DFT results

[PBEsol] Ho3NbO7 in P21/c: volume of the unit cell = 579.5 Å³, number of formula units Z = 4, volume per atom = 13.17 Å³
[r²SCAN] B2 YRh in Pm-3m: unit cell volume (2 atoms) = 39.86 Å³, volume per atom = 19.93 Å³
[MACE-MPA-0 (machine-learned potential)] vacancy-ordered double perovskite rubidium hafnium chloride: conventional cell volume = 1145 Å³, number of formula units Z = 4
[vdW-DF3-opt2] barium trisulfide in Aea2: cell volume (Z = 4) = 442.6 Å³, volume per atom = 27.66 Å³
[MS-B86bl] NiAu intermetallic in R-3m: unit-cell volume (hexagonal axes) = 85.55 Å³, number of atoms in the cell = 6
[PET-OMat-S+D3(BJ) (machine-learned potential)] antimony trisulfide in P21/c (remark: doubtful: it relaxed to a cell whose proportions differ from the given one's by over 8%): unit cell volume = 475.7 Å³, number of formula units Z = 4
[PBE] Ir11Ni2Zn4C6 (iridium nickel zinc carbide) in Pmmm: volume of the unit cell (Z = 1) = 281.5 Å³
[PBE+rVV10L] Ta2W3 intermetallic in R-3m: unit cell volume (hexagonal axes) = 251.3 Å³, number of atoms in the cell = 15